formula & symmetry & case & method & result \\
\hline
Ca2Cu2Ga & - & (100) thin film, about 8 Å thick & DFT (r2SCAN) & work function 3.12 eV \\
CsKNi(CN)4 & C2/c & - & DFT (r2SCAN) & strongest infrared line 2161 cm-1; strongest infrared line's intensity 325 km/mol; total infrared intensity 1310 km/mol; highest polar longitudinal frequency 2168 cm-1 \\
CuV2O6 & P-1 & - & DFT (r2SCAN) & lowest optical phonon at the zone centre (negative if imaginary) 103.9 cm⁻¹ \\
monoclinic double perovskite Sr2YbNbO6 & - & - & DFT (r2SCAN) & hydrostatic bulk modulus 153 GPa \\
Na2HBO2 & Cmcm & - & hybrid DFT (HSE06) & calculated least direct gap 6.24 eV; calculated band gap with spin-orbit coupling 6.18 eV \\
SrMgPt2In & I-4m2 & - & DFT (r2SCAN) & electrons per atom (filled shells, Pt 5d) 9.3; band centre from the Fermi level (filled shells, Pt 5d) -3.15 eV; electrons per atom (filled shells, In 5s) 1.5; band centre from the Fermi level (filled shells, In 5s) -5.94 eV; electrons per atom (filled shells, In 5p) 2.5; band centre from the Fermi level (filled shells, In 5p) -3.24 eV \\
Ca3PbTe4 & Pmmm & - & r2SCAN+rVV10 & energy above hull 12 meV/atom; cohesive energy 4.03 eV/atom; density 5.32 g/cm³; formation energy with spin-orbit coupling -1.524 eV/atom \\
Sc2Co3Ni & R-3m & - & DFT (r2SCAN) & states at the Fermi level per eV per atom of its element (Sc 3d) 0.29; states at the Fermi level per eV per atom of its element (Co 3d) 0.39; states at the Fermi level per eV per atom of its element (Ni 3d) 0.31 \\
ordered In0.75Ga0.25N & Cm & - & HSE06 + SOC & undoped conductivity over relaxation time (best conducting, 600 K) 0.00027 ×10¹⁸ per Ω m s; undoped conductivity over relaxation time (best conducting, 900 K) 0.014 ×10¹⁸ per Ω m s; undoped conductivity over relaxation time (second, 600 K) 0.00027 ×10¹⁸ per Ω m s; undoped conductivity over relaxation time (second, 900 K) 0.014 ×10¹⁸ per Ω m s; undoped conductivity over relaxation time (third, 600 K) 0.00026 ×10¹⁸ per Ω m s; undoped conductivity over relaxation time (third, 900 K) 0.013 ×10¹⁸ per Ω m s \\
BaLaAuTeSe2 & Cmcm & H in an interstitial position, in the growth that favours it most & r2SCAN+rVV10 with HSE06 band edges & formation energy with Fermi level at valence band top (charge +1) 0.90 eV; formation energy with Fermi level at valence band top (charge -1) 2.64 eV \\
Rb2Li2SiO4 & P-1 & (101) surface & DFT (r2SCAN) & surface ionization energy 3.74 eV \\
CoNiAs2 & P-3m1 & - & DFT (r2SCAN) & bulk modulus 152 GPa \\
Mg5Pt6Zn & Immm & - & DFT (r2SCAN) & electrons per atom (filled shells, Pt 5d) 9.4; band centre from the Fermi level (filled shells, Pt 5d) -3.35 eV; electrons per atom (filled shells, Zn 3d) 10; band centre from the Fermi level (filled shells, Zn 3d) -7.33 eV \\
ZnPbP14 & Pnma & - & DFT (r2SCAN) & shear modulus 21.4 GPa; Young's modulus 51.8 GPa; Poisson ratio 0.21; density 3.42 g/cm³; hydrostatic bulk modulus 22.6 GPa; universal anisotropy index 3.1 \\
TiAu4 & I4/m & +0.8% biaxial strain in the (110) plane & mBEEF & volume 16.6 Å³/atom \\
ordered Sc2Ge0.5Si0.5N & P-6m2 & - & DFT (r2SCAN) & field gradient Vzz (N) 0.26 ×10²¹ V/m²; field gradient's asymmetry (N) 0.00; quadrupole coupling size (N) 0.127 MHz; highest NQR line (N) 0.095 MHz \\